{"compound": "Ta2NbCN2", "space_group": "P-6m2", "method": "PET-MAD-S 1.6 (machine-learned potential)", "volume of the conventional unit cell (Z = 1) [Å³]": 66.41}
{"compound": "MoO6V2", "space_group": "#136", "method": "r²SCAN", "cell volume (18 atoms) [Å³]": 185.6, "volume per atom [Å³]": 10.31}
{"compound": "KRb3Se4Zn2", "space_group": "#8", "method": "r2SCAN0+SOC", "volume of the conventional unit cell [Å³]": 629.3, "number of formula units Z": 2}
{"compound": "ReS8TiV2", "space_group": "#38", "method": "rVV10", "unit cell volume (Z = 4) [Å³]": 873.0}
{"compound": "GeHfO4", "space_group": "#65", "method": "LDA", "volume of the unit cell [Å³]": 129.7, "number of atoms in the cell": 12}
{"compound": "BaO6Se2Sr", "space_group": "#148", "method": "HISS", "unit cell volume (hexagonal axes) [Å³]": 533.6, "number of formula units Z": 3}
{"compound": "GaAl3N4", "space_group": "Pm", "method": "r²SCAN", "unit cell volume [Å³]": 85.12, "number of atoms in the cell": 8}
{"compound": "ordered InP0.75As0.25", "space_group": "#8", "method": "GFN1-xTB (tight binding)", "cell volume (16 atoms) [Å³]": 430.8, "volume per atom [Å³]": 26.93}